Simulation summary

M'-LuTaO4 [P2/c] by r²SCAN, of the electrons alone, at long wavelengths → optical index n 2.099, Δn 0.082